Task: estimate the SOGGA11 result for LaLuS2 (P4/mmm).
Answer: cell volume V (Z = 1) 88.06 Å³

Task: estimate the r2SCAN+rVV10 result for CoGa2Te6V (P3m1).
Answer: volume of the unit cell 265.3 Å³ and number of formula units Z 1

Q: What does GGA-PBEsol give for CdPbSe3Sn2Te (C2)?
A: The conventional cell volume is 867.0 Å³, the number of atoms in the cell is 32 and the volume per atom is 27.09 Å³.

Task: estimate the r²SCAN result for Ag3Al4Ca2Sn (P-4m2).
Answer: volume of the conventional unit cell 213.8 Å³, number of formula units Z 1 and volume per atom 21.38 Å³

Task: estimate the GGA-PBEsol result for NpSi3 (P4/mmm).
Answer: conventional cell volume 62.23 Å³, number of formula units Z 1 and volume per atom 15.56 Å³

Task: estimate the rVV10 result for HfS2Se2Ti (P-3m1) (remark: doubtful: it relaxed to a cell whose proportions differ from the given one's by over 8%).
Answer: unit-cell volume 135.3 Å³ and number of formula units Z 1

Task: estimate the GGA-PBEsol result for AlCuTe2 (R-3m).
Answer: cell volume (hexagonal axes) 260.2 Å³, number of atoms in the cell 12 and volume per atom 21.68 Å³

Q: What does LDA give for Cs2I5STa (I4mm)?
A: The cell volume V is 663.8 Å³ and the number of formula units Z is 2.

Q: What does r²SCAN give for NbSiY (P4/nmm)?
A: The unit cell volume (Z = 2) is 125.2 Å³.

Q: What does r²SCAN give for Mg2N3Nb (Cmce)?
A: The volume of the unit cell (Z = 8) is 602.1 Å³.

Task: estimate the r2SCAN+rVV10 result for C32H30Cu2N6O6 (P-1).
Answer: unit-cell volume 720.5 Å³ and number of atoms in the cell 76

Q: What does r2SCAN+rVV10 give for K2NaSbSe4 (I-42m)?
A: The unit cell volume (Z = 2) is 465.3 Å³.

Task: estimate the GGA-PBEsol result for Co3Fe4Pt (Im-3m).
Answer: cell volume V (16 atoms) 188.1 Å³

Q: What does r²SCAN give for GaNOZn (Pmc2_1)?
A: The unit cell volume is 93.52 Å³, the number of formula units Z is 2 and the volume per atom is 11.69 Å³.

Task: estimate the PET-OMat-S (machine-learned potential) result for MgSe5Sn2Zn2 (R3m).
Answer: unit cell volume (hexagonal axes, 30 atoms) 691.9 Å³ and volume per atom 23.06 Å³

Q: What does HSE give for AsCd2Sb3Si2 (C2)?
A: The cell volume V is 456.8 Å³, the number of formula units Z is 2 and the volume per atom is 28.55 Å³.

Task: estimate the revPBE result for ScAlN2 (R-3m).
Answer: unit-cell volume (hexagonal axes, 12 atoms) 121.6 Å³

Q: What does GGA-PBE give for SSn2Te (Pmc2_1)?
A: The conventional cell volume (8 atoms) is 242.4 Å³ and the volume per atom is 30.30 Å³.

Task: estimate the r2SCAN+rVV10 result for NiPSe3 (R3).
Answer: unit cell volume (hexagonal axes, 30 atoms) 642.6 Å³

Q: What does r²SCAN give for Heusler LiNi2Sn?
A: The unit-cell volume is 209.9 Å³ and the number of atoms in the cell is 16.

Q: What does r²SCAN give for InN4ScY2 (R3m)?
A: The volume of the unit cell (hexagonal axes) is 320.3 Å³ and the number of atoms in the cell is 24.

Q: What does r²SCAN give for InPd (P-3m1)?
A: The cell volume V is 78.29 Å³, the number of atoms in the cell is 4 and the volume per atom is 19.57 Å³.

Task: estimate the r2SCAN+rVV10 result for BiCl4Na (I4_1/a).
Answer: unit cell volume (Z = 4) 610.1 Å³

Task: estimate the r²SCAN result for Hf2TiN (Immm).
Answer: cell volume V (Z = 2) 129.8 Å³

Q: What does BEEF-vdW give for AlGa2In2Sb5 (R3m)?
A: The conventional cell volume (hexagonal axes) is 998.7 Å³ and the number of atoms in the cell is 30.

Q: What does HSE give for AuLuOSe (Cmme)?
A: The volume of the unit cell is 293.1 Å³ and the number of formula units Z is 4.

Q: What does LDA give for AlCuSi (F-43m)?
A: The volume of the conventional unit cell is 172.4 Å³ and the number of atoms in the cell is 12.

Task: estimate the r2SCAN+U result for F6MoV (Fm-3m).
Answer: unit-cell volume 508.2 Å³ and number of formula units Z 4

Q: What does GGA-PBEsol give for Mg2Sc2Zr (I4/mmm)?
A: The volume of the unit cell (Z = 2) is 227.6 Å³ and the volume per atom is 22.76 Å³.

Task: estimate the GGA-PBEsol result for Nb2VB4 (Immm).
Answer: volume of the unit cell 136.5 Å³, number of atoms in the cell 14 and volume per atom 9.750 Å³

Q: What does HSE give for BaO8TiV2 (P-3m1)?
A: The unit cell volume (Z = 1) is 186.5 Å³ and the volume per atom is 15.54 Å³.

Q: What does r²SCAN give for Br2CuO3Pb3 (C2/m)?
A: The volume of the conventional unit cell (Z = 4) is 850.0 Å³ and the volume per atom is 23.61 Å³.